{"compound": "tetragonal SnCd₂SiP₄", "space_group": "I4̄", "method": "r²SCAN", "highest phonon frequency [cm-1]": 472, "highest longitudinal phonon frequency at gamma [cm-1]": 472, "mean phonon frequency [cm-1]": 231, "Debye temperature of the mean phonon frequency [K]": 443, "widest phonon gap [cm-1]": 71, "zero point energy [meV/atom]": 43.0}
{"compound": "La2Ti2O5Se2", "space_group": "C2/m", "method": "r²SCAN", "highest phonon frequency [cm-1]": 1014, "highest longitudinal phonon frequency at gamma [cm-1]": 1014}
{"compound": "triclinic ZnLiBO₃", "space_group": "P1̄", "method": "r²SCAN", "remark": "has imaginary modes", "highest phonon frequency [cm-1]": 1398, "highest longitudinal phonon frequency at gamma [cm-1]": 1397}
{"compound": "monoclinic Sn₂O₃", "space_group": "C2/m", "method": "r2SCAN+rVV10", "highest phonon frequency [cm-1]": 707, "highest longitudinal phonon frequency at gamma [cm-1]": 705}
{"compound": "tetragonal Sc₄GeSe₃", "space_group": "I4/mmm", "method": "r²SCAN", "highest phonon frequency [cm-1]": 259, "mean phonon frequency [cm-1]": 172, "Debye temperature of the mean phonon frequency [K]": 331, "widest phonon gap [cm-1]": 0, "zero point energy [meV/atom]": 32.0, "isochoric specific heat at 298 K [J/(g K)]": 0.383}
{"compound": "orthorhombic ReO₂Cl₃", "space_group": "Pnnm", "method": "r2SCAN+rVV10", "highest phonon frequency [cm-1]": 1038, "highest longitudinal phonon frequency at gamma [cm-1]": 1038, "mean phonon frequency [cm-1]": 288, "Debye temperature of the mean phonon frequency [K]": 552, "widest phonon gap [cm-1]": 582, "zero point energy [meV/atom]": 53.5}
{"compound": "orthorhombic CoNaRb₂F₆", "space_group": "Immm", "method": "r2SCAN+U", "highest phonon frequency [cm-1]": 544, "highest longitudinal phonon frequency at gamma [cm-1]": 544, "mean phonon frequency [cm-1]": 219, "Debye temperature of the mean phonon frequency [K]": 419, "widest phonon gap [cm-1]": 52, "zero point energy [meV/atom]": 40.6}
{"compound": "hexagonal Al₂SrP₂", "space_group": "P6₃/mmc", "method": "r²SCAN", "highest phonon frequency [cm-1]": 442, "mean phonon frequency [cm-1]": 240, "Debye temperature of the mean phonon frequency [K]": 460, "widest phonon gap [cm-1]": 0, "zero point energy [meV/atom]": 44.6, "isochoric specific heat at 298 K [J/(g K)]": 0.540}